Computed values

According to r²SCAN+U, terbium orthoferrite (Pnma) has a one-dimensional rms displacement of Tb atoms at 298 K of 0.067 Å, a one-dimensional rms displacement of Fe atoms at 298 K of 0.062 Å and a one-dimensional rms displacement of O atoms at 298 K of 0.075 Å.
According to r²SCAN with HSE06 band edges, a missing O atom in zinc tungsten oxide Zn₂WO₄ (C2/c) (site 8f at 0.15 0.29 0.68) has a zero-phonon line energy E_ZPL for capture of a hole by the defect with charge -1 of 1.08 eV, a reorganization energy for hole capture by the q = -1 defect of 0.66 eV, a mean energy of the phonons coupled to hole capture by a centre of charge -1 of 41 meV and a classical barrier for nonradiative hole capture in charge state -1 of 0.06 eV.
According to r²SCAN+U, TlCr(SO₄)₂ (C2/m) has a distance between the nearest sulfur and oxygen atoms of 1.45 Å, a distance between the nearest chromium and oxygen atoms of 1.96 Å and a distance between the nearest thallium and oxygen atoms of 2.97 Å.
At the HSE06 with spin–orbit coupling level, conduction electrons in M-niobium pentoxide shows a Seebeck coefficient (1e+18 cm⁻³ doping, 600 K) of -501 μV/K, a Seebeck coefficient (1e+19 cm⁻³ doping, 600 K) of -304 μV/K and a Seebeck coefficient (1e+20 cm⁻³ doping, 600 K) of -123 μV/K.
According to r2SCAN, the Nb-Mo-Ru compound Nb₃Mo₂Ru (Cmmm) has a ρλ along the worst axis of 11.1 ×10⁻¹⁶ Ω m².
According to r2SCAN, Mg₂BiSbO₆ (R3̄) has an average volume per atom of 13.2 Å³ per atom.
At the r²SCAN+D4 level, the strontium gold phosphide Sr₂AuP (R3m) shows an average volume per atom of 31.5 Å³ per atom.
According to r2SCAN, Cu₄CdZnSn₂S₈ (P4̄2m) has a Sn 5s orbital occupancy per atom of 1.2, a centroid of the occupied Sn 5s PDOS (E_VBM = 0) of -9.18 eV, a Sn 5p orbital occupancy per atom of 2.0, a S 3p orbital occupancy per atom of 4.9 and a centroid of the occupied S 3p PDOS (E_VBM = 0) of -4.09 eV.